Computed values

r²SCAN+rVV10 predicts that SnMn3Rb2As4 (#21) (remark: the magnetic order is undecided) has a net magnetization of 0.5 μ_B/atom.
DFT-PBE predicts that AgAuF6 (P42/mcm) has a net magnetization of 0.0 μ_B/atom.
r²SCAN+rVV10 gives defect chalcopyrite Al2HgS4 a net magnetization of 0.0 μ_B/atom.
r²SCAN+U predicts that MoTaSr2O6 (#14) has a net magnetization of 0.0 μ_B/atom.